Simulation summary

Formula	Symmetry	System	Method	Sommerfeld coefficient [mJ/(mol K²)]
Sc₄Mo₄Sn₃Ge	I4mm, No. 107	cell parameters taken from Sc₄Nb₄Sn₃Ge	PBEsol+DMFT	21.31
A15 V₃Co	-	-	PBEsol+DMFT	8.424
Y2FeC2	C2/m	-1.5% biaxial strain in the (001) plane	PBEsol+DMFT	17.970
Pt₄Ni₃Ga	I4/mmm, No. 139	(100)-oriented surface, 3.8-Å-thick slab	PBEsol+DMFT	103.12